compound, space group, method, remark, net moment [μB/formula unit]
S5 Se1 V2 Zr1, "Cm, monoclinic", hybrid DFT (HSE06), another spin order may be lower, 2.19
F6 Th1 Tl2, "P6̄2m, hexagonal", r²SCAN+rVV10, -, 0.00